* CuGaBr4 [P-42c]: r²SCAN+rVV10 maximum M2 (longitudinal acoustic mode) 66.84 10⁻¹⁵ s³/kg, largest Brillouin scattering figure of merit n⁷p²/ρv 701 10⁻⁹ m² s/kg, pressure coefficient of the mean refractive index 46.15 10⁻³ per GPa, maximum stress-optic constant C 49.14 per TPa
* M-LiTa3O8: r²SCAN+rVV10 maximum M2 (longitudinal acoustic mode) 3.71 10⁻¹⁵ s³/kg, largest Brillouin scattering figure of merit n⁷p²/ρv 194 10⁻⁹ m² s/kg, pressure coefficient of the mean refractive index 2.87 10⁻³ per GPa, maximum stress-optic constant C 8.57 per TPa